- F10Gd3Rb (space group P6_3mc, no. 186): r2SCAN Curie-Weiss temperature θCW -1.1 K
- (110) NiSi2Yb surface (space group Cmcm, no. 63), spin-restricted: r2SCAN specific surface energy 1.5 J/m2
- Ba6Ga3Zn (space group P2_1/m, no. 11): r2SCAN smallest gallium–gallium separation d_min 3.06 Å, Ba–Ga nearest-neighbor distance 3.27 Å, Ba–Zn nearest-neighbor distance 3.32 Å
- C12H32Se2Si4 (space group P-1, no. 2): r2SCAN+rVV10 electron effective mass m* 1.40 m_e
- Co3CuF12Tl2 (space group P1, no. 1): HSE06 computed smallest direct band-gap energy Eg,dir 1.85 eV, computed E_gap with SO coupling 1.84 eV
- O9Sr3Ta2V (space group P-3m1, no. 164): HSE06 electronic contribution to the dielectric constant 5.44, optical index n 2.33, optical birefringence 0.015, optical reflectivity at photon energies below Eg 0.160, clamped-ion polarisability 27.6 Å³ per formula unit
- ordered Cs0.5Li0.5HgCl3 (space group R-3, no. 148): r2SCAN+rVV10 E_hull 49 meV atom⁻¹, E_coh 2.56 eV/atom, volumetric mass density 4.02 g/cm³, DFT+SOC formation energy -1.377 eV/atom
- InGaN2(110) [wurtzite (10-10)] on a Ca2GeO4(100) substrate: r2SCAN+rVV10 ideal work of separation 1.92 J/m2, shortest distance across the interface 2.05 Å, interface dipole 2.41 eV
- Cr2O5 (space group P212121): r2SCAN+U E_hull 60 meV atom⁻¹, volumetric mass density 3.17 g/cm³
- Sr2BeSi2O7 (space group P-421m): r2SCAN volumetric mass density 3.90 g/cm³, E_hull (compound itself excluded from the hull) 1 meV atom⁻¹, E_coh 6.25 eV/atom
- ordered Hf0.5Zr0.5Pt2Al (space group P-6m2, no. 187): r2SCAN size of the Zr NMR quadrupolar coupling CQ 35.7 MHz, frequency of the uppermost Zr NQR line 10.7 MHz, principal EFG component Vzz at the Al site 4.06 ×10²¹ V/m², asymmetry parameter η of the Al EFG tensor 0.00, size of the Al NMR quadrupolar coupling CQ 14.4 MHz, frequency of the uppermost Al NQR line 4.31 MHz
- B6Cs2H24LiY (space group Fm-3, no. 202), free carriers (electrons): r2SCAN with spin–orbit coupling S at carrier concentration 1e+18 cm⁻³ and T = 900 K -790 μV/K, S at carrier concentration 1e+19 cm⁻³ and T = 900 K -592 μV/K, S at carrier concentration 1e+20 cm⁻³ and T = 900 K -393 μV/K, S at carrier concentration 1e+21 cm⁻³ and T = 900 K -196 μV/K
- Y2C3(110) on a tetragonal PbTiO3(100) substrate: r2SCAN+rVV10 shortest distance across the interface 2.03 Å, interface dipole -0.41 eV
- antifluorite beryllium carbide: BEEF-vdW isotropic shear modulus 239 GPa, Young's modulus (isotropic average) 519 GPa, polycrystalline Poisson's ratio ν 0.0859, elastic stiffness coefficient c11 585 GPa, elastic stiffness coefficient c12 20.7 GPa, elastic stiffness coefficient c13 20.7 GPa; vs expt.: Young's modulus 314 GPa (antifluorite, 273 K), Poisson's ratio 0.1
- CrO4Ti (space group P2/c, no. 13): r2SCAN+U linear pressure coefficient of Eg 1.3 meV/GPa, computed bandgap volume deformation potential αV -0.31 eV, computed volume deformation potential of the minimum direct band gap -1.72 eV, normalized volume derivative of the magnetic moment, (V/M)(dM/dV) 1.03, bulk modulus of elasticity 240 GPa
- alpha-lithia: HSE06 formation energy from the elements -1.9 eV/atom; vs expt.: formation enthalpy -597.9 kJ/mol (cubic, 298.15 K)
- CdGaPS (space group R3m): r2SCAN shifted to the HSE06 gap computed absorption edge offset above Eg 0.06 eV, photon energy hν at the 10 per micron onset of direct absorption 3.06 eV, direct optical absorption coefficient α at λ = 589 nm 0.00 per μm, theoretical maximum power conversion efficiency of a 0.5 μm thick solar cell from direct absorption 17.7 %
- C2NbTa2 (space group C2/c, no. 15): r2SCAN computed energy gap 0.0 eV
- CoNi2Pd (space group R3m, no. 160), +1.2% isotropic strain within the (0001) plane: r2SCAN cell parameter a 2.609 Å, length of lattice vector c 24.50 Å, volumetric mass density 9.754 g/cm³, avg. NN distance rNN 2.476 Å, shortest Co–neighbor distance in the first coordination shell 2.431 Å, longest Co–neighbour distance in the first coordination sphere 2.609 Å
- BaO8P2Sr2 (space group R-3m, no. 166), hole-type charge carriers: HSE06 with spin–orbit coupling S at carrier concentration 1e+18 cm⁻³ and T = 900 K 868 μV/K, S at carrier concentration 1e+19 cm⁻³ and T = 900 K 669 μV/K, S at carrier concentration 1e+20 cm⁻³ and T = 900 K 471 μV/K, S at carrier concentration 1e+21 cm⁻³ and T = 900 K 272 μV/K
- Ba6PdSb2 (space group P-62m, no. 189): r2SCAN+rVV10 magnetization M 0.0 Bohr magnetons per atom
- diiron carbide (space group Pnnm, no. 58): r2SCAN plasma frequency 3.85 eV, root-mean-square Fermi velocity 3.19 ×10⁵ m/s, resistivity–mean free path product (ρλ) 11.8 ×10⁻¹⁶ Ω m², lowest Drude plasma frequency 3.45 eV, maximum plasma frequency 4.30 eV, electrical resistivity times electron mean free path (ρ·λ) for transport along the best axis 10.2 ×10⁻¹⁶ Ω m²
- Ag4AlZn3 (space group P4/mmm, no. 123): r2SCAN N_4d(EF) of Ag in states/(eV·Ag atom) 0.035, N_3d(EF) of Zn in states/(eV·Zn atom) 0.004, N_3p(EF) of Al in states/(eV·Al atom) 0.27
- MgAg(110) on a Cu3NbSe4(110) substrate: r2SCAN+rVV10 (remark: this method failed a lab check: work of separation) ideal work of separation 0.93 J/m2